Simulation summary

PET-OMat-S (machine-learned potential) gives ZnLa5S8 (I-4) a ΔH_f of -1.92 eV atom⁻¹.

DFT-r2SCAN predicts that Mg2Ge2P3As (C2) has a ΔH_f of -0.39 eV atom⁻¹.